Crystal; Space group; Theory; net magnetic moment μ [μB per atom]
Sn₃VBr₈; #166; r2SCAN+U+rVV10; 0.00